According to DFT-r2SCAN, tetragonal Au3TlGe (P4mm) has a crystal density of 12.81 g/cm^3, a cohesion energy of 3.25 eV/atom and a density of states at the Fermi level of 0.24 per eV per atom.